At the DFT-r2SCAN level, NaCaBeF$_5$ (space group C2/c) shows a r²SCAN bandgap excluding SOC of 7.50 eV.
At the DFT-r2SCAN level, Fe6CoPt12 (space group R-3) shows a total magnetic moment per atom of 1.39 μ_B/atom.
At the HSEsol level, Fe$_2$In$_3$ (space group P-3m1) shows a mean density of states in a window of roughly ±0.2 eV centred on E$_F$ of 0.234 states/eV per atom, a spin polarisation of the electronic states near the Fermi level of -14.04 % and a largest on-site spin moment of 2.941 μB.
According to DFT-HSE06, the vacancy-N pair (VO–NO) in cubic Y$_2$O$_3$ (remark: N_O–v_O(+6) has rearranged away from the named sites; N_O–v_O(+6) may not be converged; N_O–v_O(+5) may not be converged) has an E(+6/+5) - E$_{VBM}$ of 0.35 eV and an E$_{CBM}$ - E(+6/+5) of 5.31 eV.
According to r2SCAN with HSE06 band edges, NiPt deposited on HfSiO$_4$ (remark: a learned potential made the glass; doubtful) has a p-type Schottky barrier height of 3.60 eV.
According to rev-vdW-DF2, Zr$_2$B$_2$Bi (space group R-3m) has a crystal density of 8.70 g cm⁻³, a formation energy with respect to competing phases of 156 meV/atom and a total density of states (TDOS) at E$_F$ of 0.52 per eV per atom.
At the DD-r2SCANH level, K$_4$Pr$_2$Se$_3$S$_4$ (space group P2) (remark: 4f levels left out) shows a lowest direct band-to-band transition energy minus band gap in DD-r2SCANH of 0.28 eV.
According to DFT-r2SCAN, Y2RhAuGa4 (space group Amm2) has an unscreened plasma frequency of 3.93 eV, a v$_F$,rms of 5.44 ×10⁵ m/s, a bulk resistivity × electron mean free path of 18.2 ×10⁻¹⁶ Ω m², a minimum plasma frequency of 3.25 eV, a largest intraband plasma frequency of 4.67 eV and a ρ × λ (best axis) of 13.0 ×10⁻¹⁶ Ω m².
According to DFT-r2SCAN, K$_2$Cr$_2$NpS$_6$ (space group C2/m) has an energy above hull (E$_{hull}$) of 2 meV/atom, a cohesive energy (E$_{coh}$) of 4.26 eV atom⁻¹ and a crystal density of 3.87 g cm⁻³.
According to DFT-r2SCAN, Mg7Hf(BO3)6 (space group R-3) has an elastic shear modulus of 48 GPa and a Young's modulus E of 128 GPa.
At the TPSS level, a neutral Nb-on-Ta antisite defect (NbTa) (next to 4 Au, 4 Nb and 6 Ta) in Ta$_3$Nb$_2$Au (space group P4/mmm) (supercell size: 24 atoms) shows a mean density of states in a window of roughly ±0.4 eV centred on E$_F$ of 0.981 states/eV per atom.
According to DFT-r2SCAN, VAl$_{12}$ (space group Im-3) has a d$_{NN}$(V–Al) of 2.70 Å.
At the r2SCAN + spin-orbit coupling level, hole-type charge carriers in TlErSe$_2$ (space group R-3m) shows a Seebeck coefficient (1e+18 cm⁻³ doping, 900 K) of 489 uV/K, a Seebeck coefficient (1e+19 cm⁻³ doping, 900 K) of 295 uV/K and a Seebeck coefficient (1e+20 cm⁻³ doping, 900 K) of 127 uV/K.
At the DFT-PBEsol level, tetragonal AgInSe$_2$ (remark: doubtful) shows a direction-averaged lattice contribution to the thermal conductivity at room temperature of 1.397 W m⁻¹ K⁻¹, a lattice thermal conductivity perpendicular to the c axis at room temperature of 1.433 W m⁻¹ K⁻¹ and a κ$_l$,avg (300 K, no isotope scattering) of 1.401 W m⁻¹ K⁻¹. In experiments on it, the thermal conductivity is 3 W/(m K) (chalcopyrite, 300 K).
At the DFT-PBEsol level, CdZn$_3$Se$_3$Te (space group P3m1) shows a B$_0$ of 55 GPa.
At the DFT-HSE06 level, BeZnTe$_2$ (space group P-4m2) (+1.5% axial strain in the [001] direction) shows a theoretical electronic band gap of 2.47 eV.
According to r2SCAN with HSE06 band edges, Mn on Zn's site in Cu2ZnSiS4 (space group Pmn21) has a number of unpaired electrons per defect of charge 0 of 5.
According to DFT-PBEsol, LaSeO$_3$H (space group P2$_1$/m) (same cell size and shape as LaSeO$_3$F) has a min. optical phonon freq. at Γ (imag. as negative) of 37.99 1/cm.
According to DFT-r2SCAN, Sc$_6$Ru$_5$Pd (space group Immm) has an average volume per atom of 16.5 Å³/atom.
At the r2SCAN with HSE06 band edges level, a Pb-site vacancy (VPb) in Pb$_5$Ti$_5$O$_{14}$ (space group P1) (1a site, fractional coordinates 0.8, 0.22, 0.41, growth limit where the defect forms most readily) (remark: further charges may be stable; Its formation energy is below zero at every Fermi level, so either the crystal takes up this defect in bulk, or a competing phase that would limit it isn't listed) shows a defect formation energy E^f for a mid-gap Fermi level of -0.18 eV.
At the DFT-HSE06 level, Li2CaCdSb2 (space group Pmc21) shows a theoretical smallest valence-to-conduction band separation at the same k-point of 1.17 eV, a theoretical band gap including spin-orbit coupling of 0.72 eV and a theoretical spin-orbit-corrected direct band-gap energy of 0.96 eV.
According to PET-OMat-S (machine-learned potential), VRu3 (space group Pm-3m) has a B$_0$ of 259 GPa.
At the DFT-r2SCAN level, Er2CuB4O10 (space group P21/c) (at 600 K) shows a median phonon mean free path for heat conduction of 24 nm, a median speed of heat-carrying phonons of 3.4 km/s and a τ$_{median}$ of heat-conducting phonons of 7.6 ps.
According to DFT-r2SCAN, Ti2GaGe3 (space group Amm2) (+1.6% biaxial strain in the (001) plane) has a min. optical phonon freq. at Γ (imag. as negative) of 98.32 1/cm.
According to DFT-r2SCAN, ScPtAl$_2$ (space group Cmcm) has a bandwidth of hyperbolic dispersion of 0.00 eV and an avg. Im ε$_{inter}$ for λ from 800 to 2500 nm of 28.
According to DFT-PBEsol, Na$_4$ZnSb$_2$ (space group R-3m) has a hole effective mass m$_h$* harmonically averaged over directions of 0.545 m0.
At the r2SCAN+rVV10 level, C$_{10}$H$_{17}$Cl$_4$N$_3$V (space group P-1) shows an electric field gradient V$_{zz}$ at V of 5.72 ×10²¹ V/m², a V-site field-gradient asymmetry parameter of 0.84, a magnitude of the V quadrupole coupling constant of 7.19 MHz and a highest-frequency V NQR line of 1.43 MHz.
According to DFT-r2SCAN, CaNi$_2$Cu (space group R3m) has an interband imaginary permittivity ε″ at 0.5 eV of 24, an interband imaginary permittivity ε″ at 0.75 eV of 18, an interband imaginary permittivity ε″ at 1 eV of 15, an interband imaginary permittivity ε″ at 1.25 eV of 16, an interband imaginary permittivity ε″ at 1.5 eV of 23 and an interband imaginary permittivity ε″ at 2 eV of 15.
According to PBEsol+D4, zinc-blende AlAs (space group F-43m) (-2% biaxial strain in the (111) plane) has a min. optical phonon freq. at Γ (imag. as negative) of 369.7 1/cm, a one-third of the trace of the high-frequency dielectric tensor of 9.317, a polarization-averaged long-wavelength refractive index of 3.052 and an optical birefringence (extraordinary minus ordinary) of 0.040. As measured, unstrained AlAs (F-43m) has an electronic permittivity of 8.16 (300 K). As measured, unstrained AlAs (zincblende, F-43m) has a refractive index of 3.2 (298 K).
According to r2SCAN+rVV10, GeSnS$_2$Se$_2$ (space group Pm) has an E$_{form}$ of -0.36 eV atom⁻¹.
According to DFT-HSE06, a Sc-site vacancy (VSc) in Au$_3$ScO$_6$ (space group P-1) (remark: further charges may be stable) has an E(+1/0) - E$_{VBM}$ of 0.61 eV, a donor ionization energy (+1/0) of 1.93 eV, an acceptor ionization energy (0/-1) of 0.67 eV, an E$_{CBM}$ - E(0/-1) of 1.86 eV, an E(-1/-2) - E$_{VBM}$ of 1.25 eV and an E$_{CBM}$ - E(-1/-2) of 1.29 eV.
According to DFT-r2SCAN, Mg$_8$RuAu$_2$ (space group Immm) has an unscreened plasma frequency of 4.38 eV, a v$_F$,rms of 6.55 ×10⁵ m/s, a bulk resistivity × electron mean free path of 17.6 ×10⁻¹⁶ Ω m², a minimum plasma frequency of 2.78 eV, a largest intraband plasma frequency of 5.33 eV and a ρ × λ (best axis) of 11.9 ×10⁻¹⁶ Ω m².